crystal	space group	case	theory	result
C16H15CdClN2O2S	P-1	-	r²SCAN+rVV10	second-order elastic constant C45 -1.3 GPa; second-order elastic constant C46 -0.6 GPa; second-order elastic constant C56 -2.5 GPa
MgSb4Se7	C2/m	electrons in the conduction band	HSE06 + spin-orbit coupling	S (600 K, doping 1e+18 cm⁻³) -394 μV K⁻¹; S (600 K, doping 1e+19 cm⁻³) -214 μV K⁻¹; S (600 K, doping 1e+20 cm⁻³) -80 μV K⁻¹
AgSeS5	P-1	-	r²SCAN+rVV10	mean atomic volume 25.7 Å3/atom
intermetallic Ca2LaRu	Cmcm	-	r²SCAN+rVV10	real permittivity ε′ at 633 nm -1.4; imaginary part of the dielectric constant at a wavelength of 633 nm 16